First-principles data

| compound | space group | functional | result |
|---|---|---|---|
| Sn4GeSi3 | R3m, #160 | HISS | Voigt–Reuss–Hill shear modulus 39.48 GPa; Hill-averaged Young's modulus 97.68 GPa; elastic modulus C11 111.2 GPa; elastic modulus C12 33.86 GPa; elastic modulus C13 30.70 GPa; elastic modulus C33 148.0 GPa |
| intermetallic CaRhZn2 | R3m, #160 | PET-MAD-S 1.6 (machine-learned potential) | Voigt–Reuss–Hill shear modulus 28.44 GPa; Hill-averaged Young's modulus 74.26 GPa; elastic modulus C11 146.2 GPa; elastic modulus C12 72.74 GPa; elastic modulus C13 17.54 GPa; elastic modulus C33 96.60 GPa |
| intermetallic Fe4RhPd2Ni | P4/mmm, #123 | MACE-MPA-0 (machine-learned potential) | Voigt–Reuss–Hill shear modulus 70.11 GPa; Hill-averaged Young's modulus 184.5 GPa; elastic modulus C11 275.3 GPa; elastic modulus C12 71.39 GPa; elastic modulus C13 145.6 GPa; elastic modulus C33 231.9 GPa |
| antifluorite lithium sulfide | Fm-3m, #225 | PET-OMAD-S (machine-learned potential) | Voigt–Reuss–Hill shear modulus 31.25 GPa; Hill-averaged Young's modulus 73.42 GPa; elastic modulus C11 78.80 GPa; elastic modulus C12 17.05 GPa; elastic modulus C44 31.50 GPa; Hill-averaged Poisson ratio 0.175 |